Simulation summary

Crystal & Symmetry & Functional & Result \\
\hline
InCdBiBr$_{2}$Cl$_{4}$ & C2, monoclinic & r2SCAN+SOC & cell volume V (Z = 2) 598.1 Å³ \\
Bi$_{4}$O$_{7}$ & P$\bar{1}$, triclinic & MACE-MPA-0+D3(BJ) (machine-learned potential) & cell volume V 343.9 Å³; number of atoms in the cell 22 \\
BaMgPd2 & R-3m & SOGGA & cell volume V (hexagonal axes) 288.0 Å³; number of formula units Z 3 \\
FeIrGe & F$\bar{4}$3m, cubic & r2SCAN & cell volume V (12 atoms) 193.8 Å³; volume per atom 16.15 Å³ \\